Computed values

Ca5Zr3F22 in P21212, no. 18 by DFT (r2SCAN) -> magnetic moment per formula unit 0.00 μB
MnFeO2(OH) in Pnma, no. 62 by r²SCAN+U+rVV10 -> total spin moment per formula unit 0.00 μB
CaSrCrBiSe6 in F-43m by WC (remark: another spin order may be lower) -> net magnetic moment 2.62 μB per formula unit
lead hexafluorosilicate (PbSiF6) in P312, no. 149 by DFT (PBE) -> magnetic moment 0.00 μB per formula unit
Zr2VN3 in C2/m, no. 12 by DFT (PBEsol) -> net magnetic moment 0.00 μB/formula unit
Na13Zn4As3 in R3m, no. 160 by DFT (PBE) -> magnetic moment per formula unit 0.00 μB
CoCO3 in R-3c by r²SCAN+rVV10 (remark: in its own antiferromagnetic order) -> net magnetisation 0.00 μB per formula unit
Ag2BeSiTe4 in I-4, no. 82 by DFT (r2SCAN) -> net moment per formula unit 0.00 μB